[r2SCAN] AlMgYS₄ [Imma]: √⟨u_a²⟩ of Al at 298 K = 0.084 angstrom, b-axis RMS displacement of Al at 298 K = 0.086 angstrom, 298 K rms displacement ⟨u_c²⟩^(1/2) of aluminum atoms = 0.086 angstrom, √⟨u_a²⟩ of S at 298 K = 0.089 angstrom, b-axis RMS displacement of S at 298 K = 0.093 angstrom, 298 K rms displacement ⟨u_c²⟩^(1/2) of sulfur atoms = 0.092 angstrom
[r²SCAN+rVV10] Cs2UO2Cl4 [C2/m]: √⟨u_a²⟩ of Cs at 298 K = 0.151 angstrom, b-axis RMS displacement of Cs at 298 K = 0.186 angstrom, 298 K rms displacement ⟨u_c²⟩^(1/2) of cesium atoms = 0.159 angstrom, √⟨u_a²⟩ of U at 298 K = 0.130 angstrom, b-axis RMS displacement of U at 298 K = 0.142 angstrom, 298 K rms displacement ⟨u_c²⟩^(1/2) of uranium atoms = 0.136 angstrom
[r2SCAN] HfMgLa₂O₆ [P2₁/c]: √⟨u_a²⟩ of La at 298 K = 0.072 angstrom, b-axis RMS displacement of La at 298 K = 0.074 angstrom, 298 K rms displacement ⟨u_c²⟩^(1/2) of lanthanum atoms = 0.072 angstrom, √⟨u_a²⟩ of Mg at 298 K = 0.069 angstrom, b-axis RMS displacement of Mg at 298 K = 0.070 angstrom, 298 K rms displacement ⟨u_c²⟩^(1/2) of magnesium atoms = 0.068 angstrom
[r2SCAN] BaCF [C2/m]: √⟨u_a²⟩ of F at 298 K = 0.127 angstrom, b-axis RMS displacement of F at 298 K = 0.128 angstrom, 298 K rms displacement ⟨u_c²⟩^(1/2) of fluorine atoms = 0.132 angstrom
[r²SCAN+U] MnP₂O₆ [C2/c]: √⟨u_a²⟩ of O at 298 K = 0.119 angstrom, b-axis RMS displacement of O at 298 K = 0.127 angstrom, 298 K rms displacement ⟨u_c²⟩^(1/2) of oxygen atoms = 0.126 angstrom
[r2SCAN] K₂B₂S₇ [C2/c]: √⟨u_a²⟩ of K at 298 K = 0.182 angstrom, b-axis RMS displacement of K at 298 K = 0.167 angstrom, 298 K rms displacement ⟨u_c²⟩^(1/2) of potassium atoms = 0.166 angstrom, √⟨u_a²⟩ of B at 298 K = 0.134 angstrom, b-axis RMS displacement of B at 298 K = 0.133 angstrom, 298 K rms displacement ⟨u_c²⟩^(1/2) of boron atoms = 0.137 angstrom
[r2SCAN] LaZn3As3 [Pnma]: √⟨u_a²⟩ of La at 298 K = 0.116 angstrom, b-axis RMS displacement of La at 298 K = 0.083 angstrom, 298 K rms displacement ⟨u_c²⟩^(1/2) of lanthanum atoms = 0.097 angstrom, √⟨u_a²⟩ of Zn at 298 K = 0.112 angstrom, b-axis RMS displacement of Zn at 298 K = 0.104 angstrom, 298 K rms displacement ⟨u_c²⟩^(1/2) of zinc atoms = 0.114 angstrom
[r²SCAN+rVV10] C₄H₆O₆Zn [P2₁/c]: √⟨u_a²⟩ of C at 298 K = 0.124 angstrom, b-axis RMS displacement of C at 298 K = 0.119 angstrom, 298 K rms displacement ⟨u_c²⟩^(1/2) of carbon atoms = 0.081 angstrom, √⟨u_a²⟩ of O at 298 K = 0.144 angstrom, b-axis RMS displacement of O at 298 K = 0.117 angstrom, 298 K rms displacement ⟨u_c²⟩^(1/2) of oxygen atoms = 0.094 angstrom
[r2SCAN] SrBiO₅N [Cm]: √⟨u_a²⟩ of N at 298 K = 0.122 angstrom, b-axis RMS displacement of N at 298 K = 0.134 angstrom, 298 K rms displacement ⟨u_c²⟩^(1/2) of nitrogen atoms = 0.129 angstrom, √⟨u_a²⟩ of O at 298 K = 0.170 angstrom, b-axis RMS displacement of O at 298 K = 0.172 angstrom, 298 K rms displacement ⟨u_c²⟩^(1/2) of oxygen atoms = 0.158 angstrom
[r2SCAN] MgTiNi2Bi2 [I-42d]: 298 K rms displacement ⟨u_c²⟩^(1/2) of bismuth atoms = 0.073 angstrom, u_rms of Bi perpendicular to c at 298 K = 0.072 angstrom
[r2SCAN] SmRuAsO [P4/nmm]: 298 K rms displacement ⟨u_c²⟩^(1/2) of oxygen atoms = 0.089 angstrom, u_rms of O perpendicular to c at 298 K = 0.072 angstrom
[r2SCAN] Bi₂SrBaO₆ [P2₁]: √⟨u_a²⟩ of Ba at 298 K = 0.099 angstrom, b-axis RMS displacement of Ba at 298 K = 0.102 angstrom, 298 K rms displacement ⟨u_c²⟩^(1/2) of barium atoms = 0.099 angstrom, √⟨u_a²⟩ of Sr at 298 K = 0.095 angstrom, b-axis RMS displacement of Sr at 298 K = 0.093 angstrom, 298 K rms displacement ⟨u_c²⟩^(1/2) of strontium atoms = 0.103 angstrom
[r2SCAN] GaPtTi [P6₃/mmc]: 298 K rms displacement ⟨u_c²⟩^(1/2) of titanium atoms = 0.087 angstrom, u_rms of Ti perpendicular to c at 298 K = 0.077 angstrom, 298 K rms displacement ⟨u_c²⟩^(1/2) of platinum atoms = 0.089 angstrom, u_rms of Pt perpendicular to c at 298 K = 0.068 angstrom, 298 K rms displacement ⟨u_c²⟩^(1/2) of gallium atoms = 0.103 angstrom, u_rms of Ga perpendicular to c at 298 K = 0.070 angstrom
[r2SCAN] Al₄NiYGe₂ [R3̄m]: 298 K rms displacement ⟨u_c²⟩^(1/2) of yttrium atoms = 0.081 angstrom, u_rms of Y perpendicular to c at 298 K = 0.079 angstrom, 298 K rms displacement ⟨u_c²⟩^(1/2) of nickel atoms = 0.067 angstrom, u_rms of Ni perpendicular to c at 298 K = 0.066 angstrom, 298 K rms displacement ⟨u_c²⟩^(1/2) of aluminum atoms = 0.083 angstrom, u_rms of Al perpendicular to c at 298 K = 0.080 angstrom
[r2SCAN] HoAlO3 [Pnma]: √⟨u_a²⟩ of O at 298 K = 0.066 angstrom, b-axis RMS displacement of O at 298 K = 0.065 angstrom, 298 K rms displacement ⟨u_c²⟩^(1/2) of oxygen atoms = 0.065 angstrom
[r²SCAN+U] CrNdO₃ [Pnma]: √⟨u_a²⟩ of Nd at 298 K = 0.067 angstrom, b-axis RMS displacement of Nd at 298 K = 0.063 angstrom, 298 K rms displacement ⟨u_c²⟩^(1/2) of neodymium atoms = 0.065 angstrom, √⟨u_a²⟩ of Cr at 298 K = 0.053 angstrom, b-axis RMS displacement of Cr at 298 K = 0.052 angstrom, 298 K rms displacement ⟨u_c²⟩^(1/2) of chromium atoms = 0.053 angstrom
[r2SCAN] CsCa(CO3)F [P-62m]: 298 K rms displacement ⟨u_c²⟩^(1/2) of oxygen atoms = 0.146 angstrom, u_rms of O perpendicular to c at 298 K = 0.099 angstrom, 298 K rms displacement ⟨u_c²⟩^(1/2) of fluorine atoms = 0.092 angstrom, u_rms of F perpendicular to c at 298 K = 0.148 angstrom
[r2SCAN] RuSrF₆ [P1̄]: √⟨u_a²⟩ of Sr at 298 K = 0.106 angstrom, b-axis RMS displacement of Sr at 298 K = 0.105 angstrom, 298 K rms displacement ⟨u_c²⟩^(1/2) of strontium atoms = 0.115 angstrom, √⟨u_a²⟩ of Ru at 298 K = 0.083 angstrom, b-axis RMS displacement of Ru at 298 K = 0.083 angstrom, 298 K rms displacement ⟨u_c²⟩^(1/2) of ruthenium atoms = 0.085 angstrom
[r2SCAN] CdP₂O₆ [C2/c]: √⟨u_a²⟩ of O at 298 K = 0.126 angstrom, b-axis RMS displacement of O at 298 K = 0.127 angstrom, 298 K rms displacement ⟨u_c²⟩^(1/2) of oxygen atoms = 0.124 angstrom
[r²SCAN+U] TaCrMn₂O₆ [R3]: 298 K rms displacement ⟨u_c²⟩^(1/2) of manganese atoms = 0.095 angstrom, u_rms of Mn perpendicular to c at 298 K = 0.075 angstrom, 298 K rms displacement ⟨u_c²⟩^(1/2) of chromium atoms = 0.057 angstrom, u_rms of Cr perpendicular to c at 298 K = 0.054 angstrom, 298 K rms displacement ⟨u_c²⟩^(1/2) of tantalum atoms = 0.056 angstrom, u_rms of Ta perpendicular to c at 298 K = 0.055 angstrom
[r2SCAN] MgSrSbF [P4/nmm]: 298 K rms displacement ⟨u_c²⟩^(1/2) of fluorine atoms = 0.115 angstrom, u_rms of F perpendicular to c at 298 K = 0.114 angstrom
[r2SCAN] Ta₃B₂ [P4/mbm]: 298 K rms displacement ⟨u_c²⟩^(1/2) of tantalum atoms = 0.043 angstrom, u_rms of Ta perpendicular to c at 298 K = 0.043 angstrom, 298 K rms displacement ⟨u_c²⟩^(1/2) of boron atoms = 0.063 angstrom, u_rms of B perpendicular to c at 298 K = 0.063 angstrom
[r2SCAN] V₃S₄ [P6₃/m]: 298 K rms displacement ⟨u_c²⟩^(1/2) of vanadium atoms = 0.079 angstrom, u_rms of V perpendicular to c at 298 K = 0.084 angstrom, 298 K rms displacement ⟨u_c²⟩^(1/2) of sulfur atoms = 0.076 angstrom, u_rms of S perpendicular to c at 298 K = 0.080 angstrom
[r2SCAN] MgAlB14 [Imma]: √⟨u_a²⟩ of B at 298 K = 0.057 angstrom, b-axis RMS displacement of B at 298 K = 0.059 angstrom, 298 K rms displacement ⟨u_c²⟩^(1/2) of boron atoms = 0.058 angstrom